DFT results

formula; space group; theory; remark; result
Mn2SiO4; Pnma; revPBE+D3; D3 may have made this false; "unit-cell volume (Z = 4) 320.9 Å³; volume per atom 11.46 Å³"
RuCoNiGe6; P3m1; GGA-PBEsol; -; volume of the unit cell (9 atoms) 139.1 Å³
WAu4; I4/m; SevenNet-l3i5 (machine-learned potential); -; unit cell volume (10 atoms) 176.5 Å³
RhAl2; Fd-3m; r2SCAN meta-GGA; -; cell volume V (Z = 32) 1428 Å³
SrCr2O5; P21/m; HISS; -; "unit cell volume 205.7 Å³; number of formula units Z 2"
Ca2HfSe4; Fd-3m; r2SCAN meta-GGA; -; "unit-cell volume 1620 Å³; number of formula units Z 8"
Ta3MoCo2; Fmm2; SevenNet-l3i5 (machine-learned potential); -; cell volume V (24 atoms) 364.5 Å³
Co2RuBe3; C2/m; r2SCAN meta-GGA; -; conventional cell volume (12 atoms) 115.1 Å³
Al2Se2Te; Immm; HISS; -; volume of the unit cell (10 atoms) 235.2 Å³
Y2ZrNi4Si6; I4/mmm; GGA-PBE; -; unit cell volume (Z = 2) 420.7 Å³
NbPd; P4/nmm; HSE06 hybrid DFT; -; cell volume V (Z = 2) 65.55 Å³
Th2Cu2ZnGe; P-6m2; r2SCAN meta-GGA; -; "conventional cell volume 124.8 Å³; number of atoms in the cell 6; volume per atom 20.80 Å³"
B4 MgO; -; PET-OMAD-S (machine-learned potential); -; "cell volume V 47.59 Å³; number of formula units Z 2; volume per atom 11.90 Å³"
GeN; R-3m; r2SCAN meta-GGA; -; unit-cell volume (hexagonal axes, Z = 6) 162.0 Å³
Fe4Mn; Fmmm; MACE-MPA-0 (machine-learned potential); -; "unit-cell volume 230.9 Å³; number of atoms in the cell 20; volume per atom 11.55 Å³"
Tl2Sr(CO3)2; R-3m; r2SCAN meta-GGA; -; cell volume (hexagonal axes, Z = 3) 526.7 Å³
Ga4NAs3; Pmm2; GFN1-xTB (tight binding); -; unit cell volume (8 atoms) 165.6 Å³
ZrSiC2; P63mc; SCAN; -; "cell volume V 106.7 Å³; number of atoms in the cell 8"
SnSi11; C222; GFN1-xTB (tight binding); -; "cell volume 412.2 Å³; number of formula units Z 2"
KAg4In6; P-6m2; DFT-LDA; -; "unit cell volume (Z = 1) 245.6 Å³; volume per atom 22.32 Å³"
Li2ThTe3; C2/m; r2SCAN+rVV10; -; "conventional cell volume 703.2 Å³; number of atoms in the cell 24; volume per atom 29.30 Å³"
FeCoPdNi; P4mm; EAM (force field); -; volume of the unit cell (4 atoms) 48.60 Å³
karrooite (MgTi2O5); -; rigid-ion Morse (force field); -; unit cell volume (32 atoms) 372.9 Å³
Mg4In3Bi4; Immm; r2SCAN+rVV10; -; "cell volume V 614.0 Å³; number of formula units Z 2"
Mo6Ni6C; Fd-3m; r2SCAN meta-GGA; -; "unit cell volume 1270 Å³; number of formula units Z 8; volume per atom 12.21 Å³"
Ti6In2N; P-3m1; r2SCAN meta-GGA; -; volume of the conventional unit cell (Z = 1) 146.1 Å³
Ga4PAs2Sb; Amm2; PET-OMAD-S+D3(BJ) (machine-learned potential); -; unit cell volume (16 atoms) 362.7 Å³
Rb2LiVF6; Fm-3m; r2SCAN+U; -; "unit cell volume 552.0 Å³; number of atoms in the cell 40"
honeycomb Li2IrO3; -; r2SCAN meta-GGA; -; "volume of the conventional unit cell 214.3 Å³; number of atoms in the cell 24; volume per atom 8.930 Å³"
scheelite-type HfGeO4; -; r2SCAN+D4; -; "volume of the unit cell 246.5 Å³; number of formula units Z 4"
MoN; Pnma; r2SCAN meta-GGA; -; "unit cell volume 80.48 Å³; number of formula units Z 4; volume per atom 10.06 Å³"
PbSrZr2O6; P4/mmm; PET-OMat-S (machine-learned potential); -; conventional cell volume (Z = 1) 146.1 Å³